DFT results

Q: What does Boltzmann equation in PET-MAD, on a structure that the potential relaxed and DFT didn't, with Al's mass set to 69.7 give for ZnAl2GeSb4 in I-4 (temperature: 300, mass of: Al, mass: 69.7)?
A: The share of the lattice thermal conductivity that is tunnelling between modes at 300 K by the Boltzmann equation in a learned potential, with one element's mass changed is 0.38 %, the share of the heat-carrying phonons' scattering that is by four-phonon collisions at 300 K by the Boltzmann equation in a learned potential, with one element's mass changed is 17.0 %, the free path beyond which half of the heat is carried at 300 K by the Boltzmann equation in a learned potential, with one element's mass changed is 677.2 nm, the lattice thermal conductivity along a at 300 K by the Boltzmann equation in a learned potential, with one element's mass changed is 28.06 W/(m K), the lattice thermal conductivity along b at 300 K by the Boltzmann equation in a learned potential, with one element's mass changed is 28.06 W/(m K) and the lattice thermal conductivity along c at 300 K by the Boltzmann equation in a learned potential, with one element's mass changed is 25.25 W/(m K).